{"formula": "La2Fe3Ni", "sg": "R-3m", "xc": "r2SCAN", "net magnetic moment [μB/atom]": 0.0}
{"formula": "carbon dioxide", "sg": "Pnma", "xc": "PET-OMAD-S+D3(BJ) (machine-learned potential)", "lowest optical phonon at the zone centre (negative if imaginary) [cm⁻¹]": 30.18}
{"formula": "monoclinic zirconium dioxide", "case": "chromium interstitial", "xc": "r2SCAN with HSE06 band edges", "remark": "further charges may be stable", "transition level above valence band (+2/+1) [eV]": 3.53, "transition level below conduction band (+2/+1) [eV]": 1.68}
{"formula": "hcp ruthenium", "sg": "P6_3/mmc", "xc": "r2SCAN", "permittivity at 633 nm (ε1)": 10, "permittivity at 633 nm (ε2)": 59}